DFT results

Calculations on PdGa2Se4 in C2/m with r²SCAN+rVV10 yield a ρ of 5.85 g cm⁻³, an energy relative to the most stable decomposition products of 64 meV atom⁻¹ and a cohesive energy per atom of 3.59 eV atom⁻¹.
With r²SCAN+U, we obtain for CoP4O11 in P21/c a net magnetic moment μ of 0.19 μ_B/atom.